crystal, space group, system, functional, remark, result, expt.
FeLi2O3, C2/c, -, r2SCAN+U, -, "maximum local magnetic moment 3.41 Bohr magnetons; saturation magnetisation μ_0M_s 0.00 T; lowest energy among non-FM spin configurations, referenced to FM -11 meV per magnetic atom", -
Cl5Cs2HV2, Amm2, -, r2SCAN+U+rVV10, -, density 3.52 g/cc, -
SSiTh, Imm2, -, DFT (r2SCAN), -, magnetic moment per atom 0.0 Bohr magnetons per atom, -
perovskite lutetium chromite, -, -, hybrid DFT (HSE06), -, E_form -3.0 eV per atom, -
ScAu2, I4/mmm, -, DFT (r2SCAN), -, "ħω_p (r²SCAN) 4.62 eV; r2SCAN square-wire resistivity ρ (w = 8 nm, T = 300 K) 23.6 μΩ-cm; ρph(77 K) from Ziman's formula with r2SCAN 1.89 μΩ-cm; phonon-limited (1/ρ)(dρ/dT) at T = 300 K from r2SCAN 0.35 % per K; r2SCAN Drude scattering time τ at 300 K 22.7 fs; ρ_max/ρ_min over crystal directions 1.17", -
InN3ScY, P3m1, -, PW91, -, me* 0.47 mₑ, -
HfNNaO, R3m, -, DFT (r2SCAN), -, density 7.67 g/cc; E_coh per atom 5.98 eV per atom, -
rock-salt barium monosulfide, Fm-3m, -, PBE+D3(BJ)+SOC, -, calculated band-gap energy 2.1 eV, "band gap = 3.81 eV (NaCl structure, 2 K, indirect, X-Gamma)"
CIN, R3m, -, r2SCAN+D4, -, cell volume per atom 26 Å³/atom, -
LaPtSi, P-6m2, -, DFT (r2SCAN), -, density 8.93 g/cc; energy relative to competing phases 33 meV per atom; E_coh per atom 5.98 eV per atom; total density of states (TDOS) at EF 0.65 per eV per atom, -
Cs2I6LiSc, Fm-3m, -, HSE06 with spin-orbit coupling, -, minimum direct gap minus fundamental gap from HSE06 with spin-orbit coupling 0.00 eV; spin–orbit lowering of the HSE06 gap Eg 0.22 eV, -
Hf2RuC, P63/mmc, -, MACE-MPA-0 (machine-learned potential), -, lowest Γ-point phonon frequency excluding acoustic modes (imaginary reported as negative) 35.21 cm^-1, -
As3GaTi2, P-6m2, "neutral titanium vacancy, pure-element reservoirs, 24-atom supercell", MS2, doubtful: it includes the strain energy of another functional's geometry, energy of formation 2.4 eV, -
diamond (carbon), -, "boron on a lattice site, sublattice concentration 1/32", DFT (r2SCAN), -, "cell parameter a 3.569 Å; ⟨dNN⟩ (dopant site, 4-fold coordination) 1.588 Å; ΔV/V (per-atom volumes) 0.999 %", -
Cd3Hf, I4/mmm, -, DFT-PBEsol, -, density 10.52 g/cc; average nearest-neighbour interatomic distance 3.041 Å; cell parameter a 4.409 Å; unit-cell parameter c 8.378 Å; average distance from the Cd site to its 12 nearest neighbors 3.066 Å, -
AsMnTi, P4/nmm, "double counting: fixed, kelvin: 600", PBEsol+DMFT at 600 K with a fixed double counting, -, magnetic-ion contribution to the states at the poorer edge of the DMFT gap (0 if there is no gap or a wide band sets it) 0.0 %, -